Computed values

At the r²SCAN level, monoclinic rubidium cadmium plutonium oxide (Rb3CdPu2O9) [Cm] shows a net moment per formula unit of 0.00 μB.

According to GGA-PBEsol, trigonal Co-Pd-Ni compound CoPdNi [P3m1] (remark: another spin order may be lower) has a total magnetic moment of 2.78 μB/formula unit.